DFT results

* Ag2SbSe2S (space group Cmc21): r2SCAN+rVV10 distance to the convex hull 101 meV per atom, E_coh per atom 3.03 eV atom⁻¹, density of states at the Fermi energy 0.77 per eV per atom, unenhanced Sommerfeld coefficient γ 10.92 mJ/(mol K²), ρ 5.95 g/cm³, formation enthalpy with spin-orbit coupling -0.095 eV atom⁻¹
* ordered NiGa0.2Al0.8 (space group P4/mmm): DFT (r2SCAN) distance to the convex hull 6 meV per atom, E_coh per atom 4.66 eV atom⁻¹, density of states at the Fermi energy 0.40 per eV per atom, unenhanced Sommerfeld coefficient γ 1.88 mJ/(mol K²), ρ 6.65 g/cm³
* YMoB3 (space group P21/m): DFT (r2SCAN) distance to the convex hull 0.0 meV per atom, E_coh per atom 6.31 eV atom⁻¹, density of states at the Fermi energy 0.20 per eV per atom, unenhanced Sommerfeld coefficient γ 2.40 mJ/(mol K²), ρ 6.27 g/cm³
* PrRhGe (space group Pnma): DFT (r2SCAN) distance to the convex hull 28 meV per atom, density of states at the Fermi energy 0.68 per eV per atom, unenhanced Sommerfeld coefficient γ 4.77 mJ/(mol K²), ρ 8.62 g/cm³
* LaIr2GaSi (space group P4/nmm): DFT (r2SCAN) distance to the convex hull 0.0 meV per atom, E_coh per atom 6.15 eV atom⁻¹, density of states at the Fermi energy 0.62 per eV per atom, unenhanced Sommerfeld coefficient γ 7.35 mJ/(mol K²), ρ 11.38 g/cm³, formation enthalpy with spin-orbit coupling -1.002 eV atom⁻¹
* Sr4Au2Zn (space group R-3m): DFT (r2SCAN) distance to the convex hull 54 meV per atom, E_coh per atom 2.71 eV atom⁻¹, density of states at the Fermi energy 0.92 per eV per atom, unenhanced Sommerfeld coefficient γ 15.12 mJ/(mol K²), ρ 5.71 g/cm³, formation enthalpy with spin-orbit coupling -0.511 eV atom⁻¹
* Ba3BiAs (space group Cmmm): r2SCAN+rVV10 distance to the convex hull 98 meV per atom, E_coh per atom 3.63 eV atom⁻¹, density of states at the Fermi energy 0.014 per eV per atom, unenhanced Sommerfeld coefficient γ 0.15 mJ/(mol K²), ρ 5.29 g/cm³, formation enthalpy with spin-orbit coupling -1.172 eV atom⁻¹
* Hf4C3 (space group R-3m): DFT (r2SCAN) distance to the convex hull 36 meV per atom, E_coh per atom 7.85 eV atom⁻¹, density of states at the Fermi energy 0.37 per eV per atom, unenhanced Sommerfeld coefficient γ 6.09 mJ/(mol K²), ρ 12.51 g/cm³, formation enthalpy with spin-orbit coupling -0.953 eV atom⁻¹
* Mn24Al5 (space group I-43m): DFT (r2SCAN) distance to the convex hull 74 meV per atom, E_coh per atom 3.35 eV atom⁻¹, density of states at the Fermi energy 0.56 per eV per atom, unenhanced Sommerfeld coefficient γ 38.3 mJ/(mol K²), ρ 6.15 g/cm³
* Nb4W2Ge3C3 (space group C2/c): DFT (r2SCAN) distance to the convex hull 60 meV per atom, E_coh per atom 6.71 eV atom⁻¹, density of states at the Fermi energy 0.46 per eV per atom, unenhanced Sommerfeld coefficient γ 13.1 mJ/(mol K²), ρ 9.85 g/cm³, formation enthalpy with spin-orbit coupling -0.360 eV atom⁻¹
* V6IrAs (space group Pm-3): DFT (r2SCAN) distance to the convex hull 56 meV per atom, E_coh per atom 5.24 eV atom⁻¹, density of states at the Fermi energy 1.04 per eV per atom, unenhanced Sommerfeld coefficient γ 19.60 mJ/(mol K²), ρ 8.91 g/cm³, formation enthalpy with spin-orbit coupling -0.495 eV atom⁻¹
* Ni2CuIn (space group I4/mmm): DFT (r2SCAN) distance to the convex hull 46 meV per atom, E_coh per atom 3.97 eV atom⁻¹, density of states at the Fermi energy 0.33 per eV per atom, unenhanced Sommerfeld coefficient γ 3.08 mJ/(mol K²), ρ 9.51 g/cm³
* LaY3Al4 (space group P4/mmm): DFT (r2SCAN) distance to the convex hull 63 meV per atom, E_coh per atom 4.25 eV atom⁻¹, density of states at the Fermi energy 0.33 per eV per atom, unenhanced Sommerfeld coefficient γ 6.16 mJ/(mol K²), ρ 4.36 g/cm³
* Sr5Cu2In (space group I4/mcm): DFT (r2SCAN) distance to the convex hull 34 meV per atom, E_coh per atom 2.57 eV atom⁻¹, density of states at the Fermi energy 0.61 per eV per atom, unenhanced Sommerfeld coefficient γ 11.52 mJ/(mol K²), ρ 4.04 g/cm³
* MgHfZn (space group P4/nmm): DFT (r2SCAN) distance to the convex hull 43 meV per atom, E_coh per atom 3.30 eV atom⁻¹, density of states at the Fermi energy 0.48 per eV per atom, unenhanced Sommerfeld coefficient γ 3.42 mJ/(mol K²), ρ 7.76 g/cm³, formation enthalpy with spin-orbit coupling -0.122 eV atom⁻¹
* Ca6Mg2Rh (space group Fm-3m): DFT (r2SCAN) distance to the convex hull 72 meV per atom, E_coh per atom 2.49 eV atom⁻¹, density of states at the Fermi energy 0.72 per eV per atom, unenhanced Sommerfeld coefficient γ 15.30 mJ/(mol K²), ρ 2.06 g/cm³